First-principles data

Q: What does r²SCAN give for Y4GaSn (C2/c)?
A: The Ga-site V_zz is 8.15 ×10²¹ V/m², the magnitude of the Ga quadrupole coupling constant is 33.7 MHz, the position of the highest-frequency peak in the gallium NQR spectrum is 16.8 MHz and the Sn-site V_zz is 12.4 ×10²¹ V/m².

Q: What does r²SCAN give for Sr2PtZnN (P2_1/m)?
A: The Zn-site V_zz is -13.3 ×10²¹ V/m², the η_Q(Zn) is 0.88, the magnitude of the Zn quadrupole coupling constant is 39.3 MHz, the position of the highest-frequency peak in the zinc NQR spectrum is 10.6 MHz, the N-site V_zz is 2.37 ×10²¹ V/m² and the η_Q(N) is 0.46.

Q: What does r²SCAN give for MnFeRu2 (Imm2)?
A: The Mn-site V_zz is -0.38 ×10²¹ V/m², the η_Q(Mn) is 0.74, the magnitude of the Mn quadrupole coupling constant is 3.02 MHz, the position of the highest-frequency peak in the manganese NQR spectrum is 0.833 MHz, the Fe-site V_zz is 1.72 ×10²¹ V/m² and the η_Q(Fe) is 0.74.

Task: estimate the r²SCAN result for BaLa2BeO5 (P2_1/c).
Answer: Ba-site V_zz 8.40 ×10²¹ V/m², η_Q(Ba) 0.50, magnitude of the Ba quadrupole coupling constant 47.9 MHz, position of the highest-frequency peak in the barium NQR spectrum 24.9 MHz, Be-site V_zz 0.166 ×10²¹ V/m² and η_Q(Be) 0.87

Q: What does r²SCAN give for Y3CBi (Cmmm)?
A: The C-site V_zz is -0.46 ×10²¹ V/m², the η_Q(C) is 0.06, the Bi-site V_zz is 6.11 ×10²¹ V/m², the η_Q(Bi) is 0.60, the magnitude of the Bi quadrupole coupling constant is 62.3 MHz and the position of the highest-frequency peak in the bismuth NQR spectrum is 10.1 MHz.

Task: estimate the r²SCAN result for Pb5(PO4)3Cl (P63/m).
Answer: P-site V_zz 1.38 ×10²¹ V/m², η_Q(P) 0.65, Cl-site V_zz 1.61 ×10²¹ V/m², η_Q(Cl) 0.00, magnitude of the Cl quadrupole coupling constant 3.19 MHz and position of the highest-frequency peak in the chlorine NQR spectrum 1.60 MHz

Q: What does r²SCAN+rVV10 give for FrAuS (Cmcm)?
A: The Fr-site V_zz is -24.0 ×10²¹ V/m², the η_Q(Fr) is 0.64, the S-site V_zz is -12.1 ×10²¹ V/m², the η_Q(S) is 0.28, the magnitude of the S quadrupole coupling constant is 20.3 MHz and the position of the highest-frequency peak in the sulfur NQR spectrum is 10.3 MHz.

Task: estimate the r²SCAN result for Ca2Ni3PdAs4 (P-4m2).
Answer: Ca-site V_zz 0.25 ×10²¹ V/m², η_Q(Ca) 0.16, magnitude of the Ca quadrupole coupling constant 0.247 MHz and position of the highest-frequency peak in the calcium NQR spectrum 0.053 MHz

Task: estimate the r²SCAN result for CaTiGeO5 (C2/c).
Answer: Ca-site V_zz 4.85 ×10²¹ V/m², η_Q(Ca) 0.23, magnitude of the Ca quadrupole coupling constant 4.79 MHz, position of the highest-frequency peak in the calcium NQR spectrum 1.02 MHz, Ti-site V_zz -7.80 ×10²¹ V/m² and η_Q(Ti) 0.39

Q: What does r²SCAN give for LaNb2O6Cl (Pnma)?
A: The La-site V_zz is 9.04 ×10²¹ V/m², the η_Q(La) is 0.75, the magnitude of the La quadrupole coupling constant is 45.0 MHz, the position of the highest-frequency peak in the lanthanum NQR spectrum is 9.06 MHz, the Cl-site V_zz is -4.97 ×10²¹ V/m² and the η_Q(Cl) is 0.61.

Q: What does r²SCAN give for Sr3GaN3 (P6_3/m)?
A: The Sr-site V_zz is 11.0 ×10²¹ V/m², the η_Q(Sr) is 0.14, the magnitude of the Sr quadrupole coupling constant is 81.2 MHz, the position of the highest-frequency peak in the strontium NQR spectrum is 13.5 MHz, the Ga-site V_zz is 19.1 ×10²¹ V/m² and the η_Q(Ga) is 0.00.

Task: estimate the r²SCAN result for Ti6CTe (R-3m).
Answer: Te-site V_zz 7.79 ×10²¹ V/m² and η_Q(Te) 0.00

Q: What does r²SCAN give for MgCuSi (C2/m)?
A: The Mg-site V_zz is 0.52 ×10²¹ V/m², the η_Q(Mg) is 0.67, the magnitude of the Mg quadrupole coupling constant is 2.48 MHz, the position of the highest-frequency peak in the magnesium NQR spectrum is 0.694 MHz, the Cu-site V_zz is -1.85 ×10²¹ V/m² and the η_Q(Cu) is 0.97.

Task: estimate the r²SCAN result for IrCu2Zn5 (I4/mmm).
Answer: Cu-site V_zz 1.99 ×10²¹ V/m², η_Q(Cu) 0.00, magnitude of the Cu quadrupole coupling constant 10.6 MHz and position of the highest-frequency peak in the copper NQR spectrum 5.30 MHz

Task: estimate the r²SCAN result for Mg8NiGa2 (C2/m).
Answer: Ni-site V_zz -1.60 ×10²¹ V/m², η_Q(Ni) 0.43, magnitude of the Ni quadrupole coupling constant 6.25 MHz, position of the highest-frequency peak in the nickel NQR spectrum 3.22 MHz, Ga-site V_zz 2.89 ×10²¹ V/m² and η_Q(Ga) 0.77

Task: estimate the r²SCAN result for W2Fe3Pt4 (C2/m).
Answer: W-site V_zz 6.09 ×10²¹ V/m²

Q: What does r²SCAN give for Y2CuAg (P4/mmm)?
A: The Y-site V_zz is 0.60 ×10²¹ V/m², the η_Q(Y) is 0.94, the Cu-site V_zz is -0.17 ×10²¹ V/m², the η_Q(Cu) is 0.00, the magnitude of the Cu quadrupole coupling constant is 0.910 MHz and the position of the highest-frequency peak in the copper NQR spectrum is 0.455 MHz.

Task: estimate the r²SCAN+rVV10 result for C12H14CdI2N2 (C2/c).
Answer: N-site V_zz -5.42 ×10²¹ V/m², η_Q(N) 0.38, magnitude of the N quadrupole coupling constant 2.68 MHz, position of the highest-frequency peak in the nitrogen NQR spectrum 2.27 MHz, Cd-site V_zz -7.56 ×10²¹ V/m² and η_Q(Cd) 0.05

Q: What does r²SCAN give for ZrRhZn2 (Pmmn)?
A: The Zn-site V_zz is -2.37 ×10²¹ V/m², the η_Q(Zn) is 0.59, the magnitude of the Zn quadrupole coupling constant is 7.00 MHz and the position of the highest-frequency peak in the zinc NQR spectrum is 1.98 MHz.

Q: What does r²SCAN+rVV10 give for RhBr2Cl (Fddd)?
A: The Cl-site V_zz is -20.0 ×10²¹ V/m², the η_Q(Cl) is 0.32, the magnitude of the Cl quadrupole coupling constant is 39.6 MHz and the position of the highest-frequency peak in the chlorine NQR spectrum is 20.1 MHz.

Q: What does r²SCAN give for Cr2Pd6Au (Fmmm)?
A: The Cr-site V_zz is 1.91 ×10²¹ V/m², the η_Q(Cr) is 0.46, the magnitude of the Cr quadrupole coupling constant is 6.94 MHz and the position of the highest-frequency peak in the chromium NQR spectrum is 3.59 MHz.

Q: What does r²SCAN give for Y2Au4ZnAl3 (P-4m2)?
A: The Y-site V_zz is 3.34 ×10²¹ V/m², the η_Q(Y) is 0.04, the Zn-site V_zz is -0.06 ×10²¹ V/m², the η_Q(Zn) is 0.00, the magnitude of the Zn quadrupole coupling constant is 0.178 MHz and the position of the highest-frequency peak in the zinc NQR spectrum is 0.053 MHz.

Q: What does r²SCAN give for HfZrCo2 (P4/mmm)?
A: The Hf-site V_zz is 0.95 ×10²¹ V/m², the η_Q(Hf) is 0.00, the magnitude of the Hf quadrupole coupling constant is 77.4 MHz, the position of the highest-frequency peak in the hafnium NQR spectrum is 16.6 MHz, the Zr-site V_zz is -0.51 ×10²¹ V/m² and the η_Q(Zr) is 0.00.

Q: What does r²SCAN give for Mg8Ag (I4/mmm)?
A: The Ag-site V_zz is 2.27 ×10²¹ V/m² and the η_Q(Ag) is 0.00.